Computed values

WAg$_{12}$ (space group #204)
functional: PBEsol
formation energy: 0.33 eV/atom